Simulation summary

LuOBr [R-3m] / HSE06 / calculated E_g^dir 5.16 eV
Li4BaSb2 [P63/mmc], temperature: 600, bands: hse06, doping: 20 / Boltzmann transport at a constant relaxation time (r²SCAN's bands fitted to HSE06's, with spin-orbit coupling) / thermopower at 600 K for electron doping of 10²⁰ cm⁻³ within the constant scattering time approximation -227 μV/K / n-type conductivity mass at 600 K and a doping level of 10²⁰ cm⁻³ 0.66 m_e / N_v*K* for electrons (n = 10²⁰ cm⁻³, T = 600 K) 2.8 / power factor S²σ at optimal electron doping at 600 K for a relaxation time of 10 fs 24.7 μW/(cm K²) / n-type PF_max (best axis, 600 K, τ = 10 fs) 35.7 μW/(cm K²) / best-to-worst-axis S²σ ratio at 600 K, at the electron concentration that maximises the best-axis S²σ 1.9
LaTaTeO6 [P321] / r²SCAN / heat of formation -2.62 eV per atom
TlAlF6 [R-3] / r²SCAN+rVV10 / electron band mass 0.71 m_e
Ca2(CN2)F2 [P21/m] / HSE06 / static dielectric constant ε_0 7.7
TaAl [P4/mmm] / PBEsol / density 10.54 g/cm3 / mean nearest-neighbour (NN) spacing 2.802 Å / a 2.802 Å / c-axis length 4.175 Å / average nearest-neighbor distance at the 12-coordinate Ta site 2.853 Å
Y2TlAg [Fm-3m] / PBEsol / heat of formation -0.42 eV per atom
Sn2SeO3 [R-3m], P substituting for Se, substitution level 1/4 / PBEsol / substitution energy E_sub 2.26 eV
LiF [Fm-3m], +1% biaxial strain in the (111) plane / PBEsol / strain energy per atom 0.397 meV per atom / avg. in-plane stress (+ = tension) 1.688 GPa
LiCuSb [F-43m] / r²SCAN, for the best-conducting or the mean polarisation / lowest plasmon energy (best-conducting or mean polarization) 2.54 eV
LuUO4 [R-3m] / r²SCAN+rVV10 / density 10.66 g/cm3 / E_coh per atom 7.45 eV per atom
MoO3 (11-20) surface [R3c] / r²SCAN+rVV10 / depth of the valence band maximum below the vacuum level in semilocal DFT 8.92 eV / surface χ (semilocal DFT) 6.04 eV [expt.: MoO3 (Pnma): surface ionisation energy 9.5 eV, surface electron affinity 6.4 eV]
BaPdGe3 (001) surface [I4mm] / r²SCAN+rVV10 / surface energy σ 1.09 J/m²
La2SeBr2 [R-3m] / r²SCAN+rVV10 / magnetic moment 0.00 μB per atom
zinc-blende BeS [F-43m], +1% uniaxial strain along [110] / PET-OMAD-S (machine-learned potential) / strain energy per atom 0.658 meV per atom / uniaxial stress (+ tensile, − compressive) 1.524 GPa
CrBr2 [C2/m] / r²SCAN+rVV10 / electron band mass 1.55 m_e
Sr2VO(PO4)2 [Cc] / r²SCAN+U (remark: the magnetic order is undecided) / largest site-resolved magnetic moment 0.75 μB / magnetization 0.07 T / min(E_non-FM) − E_FM 0.0 meV per magnetic atom
MgCdZnO3 [Cm], +1% biaxial strain in the (001) plane / r²SCAN / electron band mass 0.23 m_e
CeBeN2 [I-42d] / r²SCAN / bulk modulus K 158 GPa
CaNi2Si2 [I4/mmm] / PBEsol / room-temperature resistivity 12.7 μΩ-cm
YNiSi [P-6m2] / r²SCAN, for the best-conducting or the mean polarisation (remark: above a zero of ε1 at 2.93 eV that is too damped to count) / lowest plasmon energy (best-conducting or mean polarization) 15.81 eV
Ta2RhAl5 [P4/mmm] / PBE / DOS near E_F (about ±0.2 eV) 0.592 states/eV per atom
Co2O(PO4) [I41/amd] / r²SCAN+U / density 4.41 g/cm3 / energy relative to the most stable decomposition products 41 meV per atom / DOS at E_F 0.06 per eV per atom
Cs2Po [Pnma] / r²SCAN+rVV10 / atomic volume 51.0 Å^3/atom